DFT results

With PBE0, we obtain for an Y–Ti defect pair (Y<sub>Zr</sub>–Ti<sub>Hf</sub>) in HfZrO<sub>4</sub> (Pc) (chemically ordered alloy) an acceptor level (1-/0) above E<sub>v</sub> of 1.09 eV, a double acceptor level (2-/1-) above E<sub>v</sub> of 4.29 eV and a triple acceptor level (3-/2-) above E<sub>v</sub> of 5.69 eV. With hybrid DFT (HSE06), we obtain for a Se vacancy defect in HgBeSe<sub>2</sub> (Pna2<sub>1</sub>) (4a (0.11, 0.15, 0.6)) a transition level (0/2+) above E<sub>v</sub> of 0.94 eV, a transition level (0/2+) below E<sub>c</sub> of 0.98 eV, a transition level (2-/0) above E<sub>v</sub> of 1.80 eV and a transition level (2-/0) below E<sub>c</sub> of 0.11 eV. Calculations on H in an interstitial position in BaNdGaO<sub>4</sub> (P2<sub>1</sub>2<sub>1</sub>2<sub>1</sub>) with r2SCAN with HSE06 band edges (remark: 4f levels left out) yield a transition level (1-/1+) above E<sub>v</sub> of 3.24 eV and a transition level (1-/1+) below E<sub>c</sub> of 2.24 eV. With r2SCAN+rVV10 with HSE06 band edges, we obtain for a substitutional N impurity at the O site in β-TeO<sub>2</sub> (Pbca) (on the 8c site with fractional coordinates (0.14, 0.17, 0.97)) an acceptor level (1-/0) above E<sub>v</sub> of 1.00 eV and an acceptor level (1-/0) below E<sub>c</sub> of 2.29 eV. With r2SCAN with HSE06 band edges, we obtain for a tantalum antisite on the terbium site (TaTb) in monoclinic terbium tantalate (C2/c) (remark: further charges may be stable; 4f levels left out) a double donor level (1+/2+) above E<sub>v</sub> of 3.95 eV, a double donor level (1+/2+) below E<sub>c</sub> of 1.76 eV, a donor level (0/1+) above E<sub>v</sub> of 4.85 eV, a donor level (0/1+) below E<sub>c</sub> of 0.85 eV and an acceptor level (1-/0) above E<sub>v</sub> of 5.18 eV. With r2SCAN with HSE06 band edges, we obtain for Li on Cd's site in CdZnSi2P4 (I-4) an acceptor level (1-/0) above E<sub>v</sub> of 0.04 eV and an acceptor level (1-/0) below E<sub>c</sub> of 2.09 eV. Calculations on Al on Zn's site in Ag2ZnSiS4 (Pmn21) with r2SCAN with HSE06 band edges (remark: further charges may be stable) yield a transition level (1-/1+) above E<sub>v</sub> of 2.44 eV and a transition level (1-/1+) below E<sub>c</sub> of 0.10 eV. With r2SCAN with HSE06 band edges, we obtain for a substitutional Sn impurity at the In site in CuMg<sub>2</sub>InS<sub>4</sub> (I-42m) a donor level (0/1+) above E<sub>v</sub> of 1.65 eV, a donor level (0/1+) below E<sub>c</sub> of 0.75 eV, an acceptor level (1-/0) above E<sub>v</sub> of 2.05 eV and an acceptor level (1-/0) below E<sub>c</sub> of 0.35 eV. With r2SCAN with HSE06 band edges, we obtain for a substitutional Br impurity at the Se site in Ba<sub>2</sub>B<sub>4</sub>Se<sub>13</sub> (P2<sub>1</sub>/c) (4e Wyckoff site, (x, y, z) = (0.46, 0.23, 0.94)) a donor level (0/1+) above E<sub>v</sub> of 0.78 eV, a donor level (0/1+) below E<sub>c</sub> of 1.47 eV, an acceptor level (1-/0) above E<sub>v</sub> of 0.91 eV and an acceptor level (1-/0) below E<sub>c</sub> of 1.34 eV. With hybrid DFT (HSE06), we obtain for a substitutional O impurity at the P site in BaAu<sub>2</sub>P<sub>4</sub> (Fddd) a transition level (1-/1+) above E<sub>v</sub> of 0.42 eV and a transition level (1-/1+) below E<sub>c</sub> of 0.26 eV. With hybrid DFT (HSE06), we obtain for a substitutional N impurity at the O site in TaOI<sub>2</sub> (C2/m) an acceptor level (1-/0) above E<sub>v</sub> of 0.58 eV and an acceptor level (1-/0) below E<sub>c</sub> of 1.10 eV. Calculations on a substitutional Nb impurity at the Hf site in scheelite HfGeO<sub>4</sub> with hybrid DFT (HSE06) yield a donor level (0/1+) above E<sub>v</sub> of 3.35 eV, a donor level (0/1+) below E<sub>c</sub> of 2.90 eV, an acceptor level (1-/0) above E<sub>v</sub> of 4.98 eV and an acceptor level (1-/0) below E<sub>c</sub> of 1.26 eV.